Simulation summary

ZnGaN2 in P-4m2 / HSE06 (remark: doubtful: the cell and its end members may not have kept one structure) / energy of mixing ΔE_mix (reference states: ZnN and GaN, both in space group F-43m) 3.761 meV atom⁻¹